{"formula": "Ir₂Rh₂Fe", "sg": "Immm, no. 71", "xc": "r²SCAN", "calculated band gap with SOC [eV]": 0.00}
{"formula": "ZrPdBaTe₃", "sg": "P2₁/m, no. 11", "xc": "HSE", "calculated band gap with SOC [eV]": 0.00}
{"formula": "Y₀.₆₃₁Sc₀.₃₆₉N", "sg": "Fm-3m, no. 225", "case": "random solid solution", "xc": "HSE", "calculated band gap with SOC [eV]": 1.05, "calculated Eg (direct) [eV]": 1.66, "calculated bandgap bowing coefficient b [eV]": -0.13}
{"formula": "ZrPoS", "sg": "P3m1, no. 156", "xc": "HSE", "calculated band gap with SOC [eV]": 0.00}
{"formula": "LaRh₀.₇₅Lu₀.₂₅O₃", "sg": "Pnma, no. 62", "case": "random solid solution", "xc": "HSE", "calculated band gap with SOC [eV]": 2.38, "calculated bandgap bowing coefficient b [eV]": 4.24, "bowing parameter with spin-orbit coupling [eV]": 4.02}
{"formula": "PtCa₂Sb", "sg": "P2₁/m, no. 11", "xc": "r2SCAN+rVV10", "calculated band gap with SOC [eV]": 0.00}
{"formula": "Pu₂Cl₃F", "sg": "C2/m, no. 12", "xc": "r2SCAN+U", "calculated band gap with SOC [eV]": 0.00}
{"formula": "Rh4SiSb3", "sg": "Pm", "xc": "r²SCAN", "calculated band gap with SOC [eV]": 0.00}
{"formula": "SnRhNiY", "sg": "F-43m, no. 216", "xc": "r²SCAN", "calculated band gap with SOC [eV]": 0.00}
{"formula": "ZnCaSb₂", "sg": "Pnma, no. 62", "xc": "HSE", "calculated band gap with SOC [eV]": 0.00}
{"formula": "SrFe₄Cm₃O₁₂", "sg": "Pm, no. 6", "xc": "r2SCAN+U", "calculated band gap with SOC [eV]": 0.00}
{"formula": "AgCuZnSiS₄", "sg": "Pc, no. 7", "case": "random solid solution", "xc": "HSE", "calculated band gap with SOC [eV]": 2.92, "calculated bandgap bowing coefficient b [eV]": 0.53}
{"formula": "YbN₂H₄", "sg": "I4₁/amd, no. 141", "xc": "r²SCAN", "calculated band gap with SOC [eV]": 0.00}
{"formula": "CsN₂H₆Te", "sg": "C2/c, no. 15", "xc": "HSE", "calculated band gap with SOC [eV]": 0.00}
{"formula": "KH₂Te", "sg": "Cmcm, no. 63", "xc": "HSE", "calculated band gap with SOC [eV]": 0.00}
{"formula": "Cu₂CdSi₀.₇₅Ge₀.₂₅S₄", "sg": "Pmn2₁, no. 31", "case": "random solid solution", "xc": "HSE", "calculated band gap with SOC [eV]": 2.12, "calculated bandgap bowing coefficient b [eV]": 0.20}